When CsLi2OsBr8 (P-1) is calculated with HSE06, the calculated direct gap E_g^dir is 1.31 eV. When La2Ni15Rh2 (R-3m) is calculated with r²SCAN, the 5d-projected electron count per La site in the occupied bands is 2.5, the La 5d-band center vs. E_F (occupied states) is -2.88 eV, the 4f-projected electron count per La site in the occupied bands is 0.2, the La 4f-band center vs. E_F (occupied states) is -1.90 eV, the 3d-projected electron count per Ni site in the occupied bands is 8.8 and the Ni 3d-band center vs. E_F (occupied states) is -2.12 eV. When YGaCO (R-3m) (-4.5% uniaxial strain along [1-100], other dimensions held) is calculated with PBEsol, the lowest zone-center optical phonon frequency (negative if imaginary) is 85.13 cm^-1, the average high-frequency dielectric constant is 8.283 and the direction-averaged n(0) is 2.878. We ran r2SCAN+rVV10 on C9H6BrNO (P21/c) and found that its distance between the nearest carbon and hydrogen atoms is 1.08 Å, its distance between the nearest carbon and nitrogen atoms is 1.31 Å, its distance between the nearest carbon and oxygen atoms is 1.35 Å, its shortest C–C distance is 1.37 Å and its distance between the nearest carbon and bromine atoms is 1.90 Å.